r2SCAN predicts that double perovskite Sr₂MgUO₆ has a B_0 of 120 GPa.